DFT results

| Formula | Method | Remark | Result |
|---|---|---|---|
| RhSi contact on Si(001), with segregated Hf | r2SCAN with HSE06 band edges | this method failed its lab check | electron barrier 0.56 eV; hole barrier 0.56 eV |
| Pt3Sn(111) on a B-type pentoxide-type Ta2O5(100) substrate | r2SCAN+rVV10 with HSE06 band edges | - | electron barrier 1.09 eV |
| Yb3Ge5 on SiGe(001) | r2SCAN with HSE06 band edges | - | electron barrier 0.407 eV; hole barrier 0.627 eV |
| Rh(111) on a wurtzite-type ZnO(11−20) substrate | r2SCAN+rVV10 with HSE06 band edges | - | electron barrier 0.36 eV |
| TaSi2 on Si(001), with segregated Be | r2SCAN with HSE06 band edges | this method failed its lab check | electron barrier 0.50 eV; hole barrier 0.61 eV |
| TiIr contact on 4H-SiC(000-1) | r2SCAN with HSE06 band edges | this method failed its lab check | electron barrier 1.20 eV; hole barrier 1.94 eV |
| GdSi2 on SiGe(001) | r2SCAN with HSE06 band edges | 4f levels left out | electron barrier 0.61 eV; hole barrier 0.42 eV |
| ErSb on AlGaSb2(001) | r2SCAN with HSE06 band edges | this method failed a lab check: a barrier's change between two contacts on one III–V crystal; this method failed a lab check: a barrier's change between two nitrides or other such compounds on Si or Ge; 4f levels left out | electron barrier 0.83 eV; hole barrier 0.02 eV |
| Ta(111) [Im-3m]/RbTmS2(0001) [R-3m] Schottky contact, coincidence cell 2 | r2SCAN+rVV10 with HSE06 band edges | this method failed a lab check: a barrier's change between two metals on one substrate; 4f levels left out | electron barrier 2.87 eV; hole barrier 0.317 eV |
| TaO2(110) [P42/mnm]/SrY2O4(100) [Pnma] Schottky contact | r2SCAN+rVV10 with HSE06 band edges | this method failed a lab check: a barrier's change between two metals on one substrate | electron barrier 2.23 eV; hole barrier 3.07 eV |
| 4H-SiC/a-Ti0.8Zr0.2O1.22N0.52 interface | r2SCAN with hybrid band edges | a learned potential made the glass; this method failed a lab check: barrier for electrons | electron barrier -0.726 eV |
| YH2(111) [Fm-3m]/BaTiF6(11-20) [R-3m] Schottky contact | r2SCAN+rVV10 with HSE06 band edges | this method failed a lab check: a barrier's change between two metals on one substrate | electron barrier 0.46 eV; hole barrier 6.17 eV |
| Fe(110) on ZnO(10−10) (wurtzite structure) | r2SCAN+rVV10 with HSE06 band edges | - | electron barrier -0.0826 eV |
| CoSn2(101) [I4/mcm]/C(110) [Fd-3m] Schottky contact, coincidence cell 3 | r2SCAN+rVV10 with HSE06 band edges | this method failed a lab check: a barrier's change between two metals on one substrate | electron barrier 4.23 eV; hole barrier 1.08 eV |
| YAg contact on ZnO(0001) | r2SCAN with HSE06 band edges | this method failed its lab check | electron barrier -0.24 eV; hole barrier 2.74 eV |
| Yb3Si5 contact on InP(001) | r2SCAN with HSE06 band edges | this method failed a lab check: a barrier's change between two contacts on one III–V crystal; this method failed a lab check: a barrier's change between two nitrides or other such compounds on Si or Ge | electron barrier 0.322 eV; hole barrier 1.01 eV |
| RhSn contact on ZnS(110) | r2SCAN with HSE06 band edges | this method failed its lab check | electron barrier 1.73 eV; hole barrier 1.63 eV |
| ScSi contact on InAs(110) | r2SCAN with HSE06 band edges | this method failed a lab check: a barrier's change between two contacts on one III–V crystal; this method failed a lab check: a barrier's change between two nitrides or other such compounds on Si or Ge | electron barrier -0.38 eV; hole barrier 0.63 eV |
| LiTl(110) [Pm-3m]/La2O3(110) [Ia-3] Schottky contact | r2SCAN+rVV10 with HSE06 band edges | this method failed a lab check: a barrier's change between two metals on one substrate | electron barrier 1.25 eV; hole barrier 3.66 eV |
| Fe(110) [Im-3m]/SrZrO3(110) [Pm-3m] Schottky contact | r2SCAN+rVV10 with HSE06 band edges | this method failed a lab check: a barrier's change between two metals on one substrate | electron barrier 0.802 eV; hole barrier 4.05 eV |
| CoSi2 contact on F-terminated diamond(110) | r2SCAN with HSE06 band edges | this method failed its lab check | electron barrier 0.41 eV; hole barrier 4.89 eV |